La2Ni2Si (space group Cmcm) / GGA-PBEsol / volume: 21 Å³/atom
Ag2ZnSnTe3S (space group Cm) / r2SCAN+rVV10 / volume: 29 Å³/atom